DFT results

ScHfP2 [I41/amd] by r2SCAN -> Sc 3d PDOS at E_F (states/eV/Sc atom) 0.39, Hf 5d PDOS at E_F (states/eV/Hf atom) 0.67, P 3p PDOS at E_F (states/eV/P atom) 0.11
monoclinic Y2MnScS6 [P21/c, No. 14] by r2SCAN -> E_hull 36 meV/atom, E_coh 5.27 eV atom⁻¹, crystal density 3.84 g/cm^3